Formula	Symmetry	Functional	Remark	ν (strongest IR line, HSE06) [cm-1]
monoclinic MoCu2O5	#12	HSE06	with a line 85% as strong at 789 cm⁻¹	917